Calculated properties

PbTiO3/KNbO3 heterostructure, pseudomorphic on K0.5Na0.5TaO3(001) by a dielectric-dependent hybrid + spin-orbit coupling => valence band offset Ev(PbTiO3) − Ev(KNbO3) 1.02 eV, calculated band gap Eg of PbTiO3 2.47 eV, calculated band gap Eg of KNbO3 2.96 eV
β-Al0.5In0.25Ga1.25O3/β-Al0.25Ga1.75O3 heterostructure, pseudomorphic on β-Al0.5In0.25Ga1.25O3(001) by a dielectric-dependent hybrid + spin-orbit coupling (remark: this method failed a lab check: barrier for holes) => valence band offset Ev(β-Al0.5In0.25Ga1.25O3) − Ev(β-Al0.25Ga1.75O3) 0.064 eV
β-AlIn0.25Ga0.75O3/β-In0.25Ga1.75O3 heterostructure, pseudomorphic on β-In0.25Ga1.75O3(010) by a dielectric-dependent hybrid + spin-orbit coupling (remark: this method failed a lab check: barrier for holes) => valence band offset Ev(β-AlIn0.25Ga0.75O3) − Ev(β-In0.25Ga1.75O3) -0.017 eV
β-Al1.25In0.5Ga0.25O3/β-Al0.5Ga1.5O3 on β-Ga2O3(001) by a dielectric-dependent hybrid + spin-orbit coupling (remark: this method failed a lab check: barrier for holes) => valence band offset Ev(β-Al1.25In0.5Ga0.25O3) − Ev(β-Al0.5Ga1.5O3) -0.113 eV
BaHf0.5Ti0.5O3/PbHfO3 heterostructure, pseudomorphic on BaHf0.5Ti0.5O3(001) by a dielectric-dependent hybrid + spin-orbit coupling => valence band offset Ev(BaHf0.5Ti0.5O3) − Ev(PbHfO3) -0.773 eV, calculated band gap Eg of BaHf0.5Ti0.5O3 4.217 eV, calculated band gap Eg of PbHfO3 3.584 eV
β-Al1.25Ga0.75O3/β-AlGaO3 heterostructure, pseudomorphic on β-Al1.25Ga0.75O3(010) by a dielectric-dependent hybrid + spin-orbit coupling (remark: this method failed a lab check: barrier for holes) => valence band offset Ev(β-Al1.25Ga0.75O3) − Ev(β-AlGaO3) -0.0711 eV
Al0.0625Ga0.9375N/Al0.25Ga0.75N heterostructure, pseudomorphic on Al0.0625Ga0.9375N(0001) by HSE06 + spin-orbit coupling (remark: this method failed a lab check: barrier for holes) => valence band offset Ev(Al0.0625Ga0.9375N) − Ev(Al0.25Ga0.75N) 0.139 eV
La0.5Bi0.5Al0.5Sc0.5O3/Sr0.5Pb0.5Sn0.5Ti0.5O3 on K0.5Ag0.5NbO3(001) by a dielectric-dependent hybrid + spin-orbit coupling => valence band offset Ev(La0.5Bi0.5Al0.5Sc0.5O3) − Ev(Sr0.5Pb0.5Sn0.5Ti0.5O3) -0.202 eV, calculated band gap Eg of La0.5Bi0.5Al0.5Sc0.5O3 3.88 eV, calculated band gap Eg of Sr0.5Pb0.5Sn0.5Ti0.5O3 3.84 eV
β-Ga2O3/β-In0.5Ga1.5O3 heterostructure, pseudomorphic on β-In0.25Ga1.75O3(001) by a dielectric-dependent hybrid + spin-orbit coupling (remark: this method failed a lab check: barrier for holes) => valence band offset Ev(β-Ga2O3) − Ev(β-In0.5Ga1.5O3) -0.00428 eV
PbHf0.25Ti0.75O3/Y0.5Bi0.5Al0.25Lu0.75O3 heterostructure, pseudomorphic on SrTiO3(001) by a dielectric-dependent hybrid + spin-orbit coupling => valence band offset Ev(PbHf0.25Ti0.75O3) − Ev(Y0.5Bi0.5Al0.25Lu0.75O3) -0.156 eV, calculated band gap Eg of PbHf0.25Ti0.75O3 2.447 eV, calculated band gap Eg of Y0.5Bi0.5Al0.25Lu0.75O3 4.036 eV
LaInO3/KTa0.75Nb0.25O3 heterostructure, pseudomorphic on PrScO3(001) by a dielectric-dependent hybrid + spin-orbit coupling => valence band offset Ev(LaInO3) − Ev(KTa0.75Nb0.25O3) 0.0517 eV, calculated band gap Eg of LaInO3 4.90 eV, calculated band gap Eg of KTa0.75Nb0.25O3 3.36 eV
Cd0.875Mg0.125S0.875Te0.125/In0.1875Al0.8125P0.5Sb0.5 on InP(110) by HSE06 + spin-orbit coupling => valence band offset Ev(Cd0.875Mg0.125S0.875Te0.125) − Ev(In0.1875Al0.8125P0.5Sb0.5) -1.022 eV, calculated band gap Eg of Cd0.875Mg0.125S0.875Te0.125 1.824 eV, calculated band gap Eg of In0.1875Al0.8125P0.5Sb0.5 1.513 eV